r2SCAN meta-GGA run on VMn3Ge2C2 (space group P3m1) finished: lowest optical phonon at the zone centre (negative if imaginary) = 105.5 cm⁻¹